Simulation summary

formula, space group, functional, result
H₂ClI, "Cm, #8", r2SCAN+rVV10, 1s-projected electron count per H site in the occupied bands 0.5; barycentre of the filled part of the H 1s band referenced to the valence band edge E_v -5.04 eV; 5p-projected electron count per I site in the occupied bands 5.1; barycentre of the filled part of the I 5p band referenced to the valence band edge E_v -1.55 eV; 3p-projected electron count per Cl site in the occupied bands 5.3; barycentre of the filled part of the Cl 3p band referenced to the valence band edge E_v -3.03 eV
In₄CuBiSe₈, "R3m, #160", r2SCAN+rVV10, 6s-projected electron count per Bi site in the occupied bands 2.0; E_F-referenced center of mass of the occupied Bi 6s partial DOS -9.99 eV; 6p-projected electron count per Bi site in the occupied bands 2.3; 3d-projected electron count per Cu site in the occupied bands 9.8; E_F-referenced center of mass of the occupied Cu 3d partial DOS -1.46 eV; 5s-projected electron count per In site in the occupied bands 1.0
Ta2FeGa3, P63/mmc, r2SCAN, 5d-projected electron count per Ta site in the occupied bands 4.1; E_F-referenced center of mass of the occupied Ta 5d partial DOS -2.34 eV; 3d-projected electron count per Fe site in the occupied bands 6.8; E_F-referenced center of mass of the occupied Fe 3d partial DOS -2.43 eV; 4s-projected electron count per Ga site in the occupied bands 0.9; E_F-referenced center of mass of the occupied Ga 4s partial DOS -8.07 eV
Pd₃RhLa₂Si₄, "P4̄m2, #115", r2SCAN, 5d-projected electron count per La site in the occupied bands 2.2; E_F-referenced center of mass of the occupied La 5d partial DOS -2.74 eV; 4f-projected electron count per La site in the occupied bands 0.2; E_F-referenced center of mass of the occupied La 4f partial DOS -2.18 eV; 4d-projected electron count per Rh site in the occupied bands 8.4; E_F-referenced center of mass of the occupied Rh 4d partial DOS -2.95 eV
TaVP₃O₁₂, "R3c, #161", r2SCAN+U, 5d-projected electron count per Ta site in the occupied bands 2.3; barycentre of the filled part of the Ta 5d band referenced to the valence band edge E_v -5.96 eV; 3d-projected electron count per V site in the occupied bands 2.9; barycentre of the filled part of the V 3d band referenced to the valence band edge E_v -3.92 eV; 3p-projected electron count per P site in the occupied bands 1.0; barycentre of the filled part of the P 3p band referenced to the valence band edge E_v -6.41 eV
La2CuSi3, Imm2, r2SCAN, 5d-projected electron count per La site in the occupied bands 2.3; E_F-referenced center of mass of the occupied La 5d partial DOS -2.37 eV; 4f-projected electron count per La site in the occupied bands 0.2; E_F-referenced center of mass of the occupied La 4f partial DOS -1.87 eV; 3d-projected electron count per Cu site in the occupied bands 9.7; E_F-referenced center of mass of the occupied Cu 3d partial DOS -3.44 eV
Ag₃AsF₆Cl₂, "C2/m, #12", r2SCAN, 3p-projected electron count per Cl site in the occupied bands 5.5; barycentre of the filled part of the Cl 3p band referenced to the valence band edge E_v -2.97 eV; 2p-projected electron count per F site in the occupied bands 5.6; barycentre of the filled part of the F 2p band referenced to the valence band edge E_v -5.16 eV
Mg14CrCu, Amm2, r2SCAN, 3d-projected electron count per Cr site in the occupied bands 5.2; E_F-referenced center of mass of the occupied Cr 3d partial DOS -1.94 eV; 3d-projected electron count per Cu site in the occupied bands 9.8; E_F-referenced center of mass of the occupied Cu 3d partial DOS -2.86 eV
La2Pt2Ga, C2/c, r2SCAN, 4s-projected electron count per Ga site in the occupied bands 1.2; E_F-referenced center of mass of the occupied Ga 4s partial DOS -6.55 eV; 4p-projected electron count per Ga site in the occupied bands 2.2; E_F-referenced center of mass of the occupied Ga 4p partial DOS -2.50 eV
Nb₂Ti₃Cr₃O₁₆, "P1, #1", r2SCAN+U, 3d-projected electron count per Cr site in the occupied bands 4.0; barycentre of the filled part of the Cr 3d band referenced to the valence band edge E_v -2.58 eV; 3d-projected electron count per Ti site in the occupied bands 1.9; barycentre of the filled part of the Ti 3d band referenced to the valence band edge E_v -4.08 eV; 4d-projected electron count per Nb site in the occupied bands 2.5; barycentre of the filled part of the Nb 4d band referenced to the valence band edge E_v -4.73 eV
GaCuNiMg, "F4̄3m, #216", r2SCAN, 3d-projected electron count per Ni site in the occupied bands 9.0; E_F-referenced center of mass of the occupied Ni 3d partial DOS -1.74 eV; 3d-projected electron count per Cu site in the occupied bands 9.8; E_F-referenced center of mass of the occupied Cu 3d partial DOS -3.61 eV; 4s-projected electron count per Ga site in the occupied bands 1.4; E_F-referenced center of mass of the occupied Ga 4s partial DOS -7.29 eV
Ru₃Tm₂Ge₅, "Ibam, #72", r2SCAN, 4p-projected electron count per Ge site in the occupied bands 2.7; E_F-referenced center of mass of the occupied Ge 4p partial DOS -3.90 eV